Computed values

With r2SCAN, we obtain for Li3H3As2 (Pm) a lowest zone-center optical phonon frequency (negative if imaginary) of -210.4 cm⁻¹, a mean high-frequency relative permittivity of 4.397 and a long-wavelength index of refraction (isotropic average) of 2.097.